Computed values

At the r²SCAN, of the electrons alone, at long wavelengths level, PdGeS (P213) shows a refractive index n of 5.064 and a n_max − n_min of 0.000.
According to r²SCAN, of the electrons alone, at long wavelengths, rhombohedral KZn4P3 (R-3m) has a refractive index n of 3.019 and a n_max − n_min of 0.590.
According to PBEsol, of the electrons alone, at long wavelengths, hexagonal Na3Li4Zn3Cl13 (P63) has a refractive index n of 1.638 and a n_max − n_min of 0.016.
According to r²SCAN, of the electrons alone, at long wavelengths, cubic Pb2ZnTeO6 (Fm-3m) has a refractive index n of 2.350 and a n_max − n_min of 0.000.